DFT results

orthorhombic CrWO₄ [Cmmm], at 300 K
functional: r2SCAN+U
lattice thermal conductivity within one 100 nm grain (a): 15 W/(m K)
lattice thermal conductivity within one 100 nm grain (b): 13 W/(m K)
lattice thermal conductivity within one 100 nm grain (c): 34 W/(m K)

monoclinic TiGe₂O₆ [C2/c], at 600 K
functional: DFT (r2SCAN)
lattice thermal conductivity within one 100 nm grain (a): 1.4 W/(m K)
lattice thermal conductivity within one 100 nm grain (b): 1.5 W/(m K)
lattice thermal conductivity within one 100 nm grain (c): 2.3 W/(m K)

tetragonal Zr₃Ge [P4₂/n], at 600 K
functional: DFT (r2SCAN)
remark: metallic, and in good metals electrons carry most of the heat; the lattice part leaves out scattering by electrons, so may be too high
lattice thermal conductivity within one 100 nm grain (a): 1.7 W/(m K)
lattice thermal conductivity within one 100 nm grain (b): 1.7 W/(m K)
lattice thermal conductivity within one 100 nm grain (c): 2.1 W/(m K)

ilmenite CdSnO₃ [R3̄], at 600 K
functional: DFT (r2SCAN)
lattice thermal conductivity within one 100 nm grain (a): 3.1 W/(m K)
lattice thermal conductivity within one 100 nm grain (b): 3.1 W/(m K)
lattice thermal conductivity within one 100 nm grain (c): 2.2 W/(m K)

Ca2Zr3O8 [C2/m], at 600 K
functional: DFT (r2SCAN)
lattice thermal conductivity within one 100 nm grain (a): 1.9 W/(m K)
lattice thermal conductivity within one 100 nm grain (b): 2.9 W/(m K)
lattice thermal conductivity within one 100 nm grain (c): 3.0 W/(m K)

triclinic ZnInGaSe₃S [P1], at 300 K
functional: r2SCAN+rVV10
lattice thermal conductivity within one 100 nm grain (a): 2.9 W/(m K)
lattice thermal conductivity within one 100 nm grain (b): 3.0 W/(m K)
lattice thermal conductivity within one 100 nm grain (c): 3.8 W/(m K)

orthorhombic Nd₃FeO₆ [Cmc2₁], at 300 K
functional: r2SCAN+U
lattice thermal conductivity within one 100 nm grain (a): 2.6 W/(m K)
lattice thermal conductivity within one 100 nm grain (b): 2.3 W/(m K)
lattice thermal conductivity within one 100 nm grain (c): 3.4 W/(m K)

BaCo(PO4)2 [R-3], at 600 K
functional: r2SCAN+U
lattice thermal conductivity within one 100 nm grain (a): 3.2 W/(m K)
lattice thermal conductivity within one 100 nm grain (b): 3.2 W/(m K)
lattice thermal conductivity within one 100 nm grain (c): 1.3 W/(m K)